Crystal, Symmetry, Functional, Compliances at 0 K (S11 + S12) [1/TPa], Compliances at 0 K (S13) [1/TPa], Compliances at 0 K (S33) [1/TPa]
BeGeSb2, I-42d, r2SCAN+rVV10, 9.12, -3.48, 12.7
RuO2, P42/mnm, r2SCAN, 2.59, -0.96, 2.65
molybdenum mononitride, P63/mmc, r2SCAN, 1.42, -0.40, 1.55
Al7C3N3, P63mc, r2SCAN, 2.26, -0.36, 2.61